Simulation summary

At the r2SCAN level, Sn$_{5}$Y$_{2}$ (space group Pmmn) shows a plasma energy ħω_p along a of 5.6 eV, a ħω_p,b of 5.0 eV and a c-axis plasma frequency of 2.5 eV.

According to PBEsol + SOC, HfGe (space group Fm-3m) has a Drude plasma energy of 2.1 eV, a ⟨v_F²⟩^(1/2) of 0.42 ×10⁶ m/s, a spin-summed density of states at the Fermi energy of 0.18 per eV per atom, an EPC constant λ of 0.19, a transport electron-phonon coupling constant of 0.18 and a phonon energy at which the cumulative transport electron-phonon coupling reaches half its total of 10 meV.

According to PBEsol + SOC, Zr$_{2}$HfN$_{3}$ (space group P-3m1) has a plasma energy ħω_p along a of 8.4 eV and a c-axis plasma frequency of 8.1 eV.

According to r2SCAN, RhNiP (space group P4/nmm) has a Drude plasma energy of 3.2 eV, a ⟨v_F²⟩^(1/2) of 0.63 ×10⁶ m/s, an electron–phonon coupling-weighted log-average phonon energy ħω_log of 16 meV, a ħω̄_2 of 23 meV, an EPC constant λ × second moment of the phonon energy ⟨ω²⟩ of 84 meV² and a phonon energy at 50% of the integrated e-ph coupling strength λ of 15 meV.

According to PBEsol + SOC, Pt2Al3 (space group P-3m1) has a plasma energy ħω_p along a of 5.7 eV and a c-axis plasma frequency of 3.9 eV.

According to r2SCAN, AlB2-type TiB$_{2}$ (space group P6/mmm) has a Drude plasma energy of 3.8 eV, a ⟨v_F²⟩^(1/2) of 0.59 ×10⁶ m/s, an electron–phonon coupling-weighted log-average phonon energy ħω_log of 52 meV, a ħω̄_2 of 64 meV, an EPC constant λ × second moment of the phonon energy ⟨ω²⟩ of 490 meV² and a phonon energy at 50% of the integrated e-ph coupling strength λ of 42 meV.

At the r2SCAN level, orthorhombic PtGe shows a Drude plasma energy of 4.5 eV, a ⟨v_F²⟩^(1/2) of 0.74 ×10⁶ m/s, a spin-summed density of states at the Fermi energy of 0.23 per eV per atom, an EPC constant λ of 0.37, a transport electron-phonon coupling constant of 0.39 and a phonon energy at which the cumulative transport electron-phonon coupling reaches half its total of 9.7 meV.

At the r2SCAN level, IrLaAs (space group I4$_{1}$md) shows a plasma energy ħω_p along a of 3.2 eV and a c-axis plasma frequency of 2.7 eV.

According to r2SCAN, Ga$_{2}$Mg$_{5}$ (space group Ibam) has a plasma energy ħω_p along a of 5.0 eV, a ħω_p,b of 5.3 eV and a c-axis plasma frequency of 5.1 eV.

At the r2SCAN level, YPt5Al2 (space group I4/mmm) shows a Drude plasma energy of 4.1 eV, a ⟨v_F²⟩^(1/2) of 0.72 ×10⁶ m/s, a spin-summed density of states at the Fermi energy of 0.20 per eV per atom, an EPC constant λ of 0.16, a transport electron-phonon coupling constant of 0.15 and a phonon energy at which the cumulative transport electron-phonon coupling reaches half its total of 12 meV.

According to r2SCAN, ZnPdY (space group P-62m) has a Drude plasma energy of 3.8 eV, a ⟨v_F²⟩^(1/2) of 0.38 ×10⁶ m/s, an electron–phonon coupling-weighted log-average phonon energy ħω_log of 10 meV, a ħω̄_2 of 13 meV, an EPC constant λ × second moment of the phonon energy ⟨ω²⟩ of 110 meV² and a phonon energy at 50% of the integrated e-ph coupling strength λ of 12 meV.